DFT results

When PdGa7 (space group Fm-3m) is calculated with HSE, the conventional cell volume (Z = 4) is 540.7 Å³.